Calculated properties

Ba$_{2}$ThMg$_{2}$Bi$_{4}$ intermetallic [No. 12] by r2SCAN + SOC -> magnitude of the valence-band spin splitting 0.00 meV, valence-band linear Rashba/Dresselhaus spin-splitting coefficient 0.00 eV Å, spin-splitting energy ΔE (CB) 0.00 meV, conduction-band spin-splitting coefficient α 0.00 eV Å
Ag$_{2}$PtMoTe$_{6}$ (silver platinum molybdenum telluride) [No. 143] by r2SCAN+rVV10 -> crystal density 8.23 g/cm^3, energy above the convex hull of competing phases 43 meV per atom, cohesion energy 3.55 eV per atom, density of states at the Fermi level 0.39 per eV per atom
NaCuHfS$_{3}$ (sodium copper hafnium sulfide) [No. 63] by r2SCAN shifted to the HSE06 gap -> static index of refraction (electronic only) 2.65, high-frequency relative permittivity 7.03, 589 nm refractive index 2.92, double refraction at long wavelengths 0.332, Δn(589 nm) 0.342, direct absorption edge (α = 1 μm⁻¹) 1.65 eV
WSb$_{2}$O$_{6}$ [No. 4] by r2SCAN -> energy separation between the two highest valence bands 0.31 eV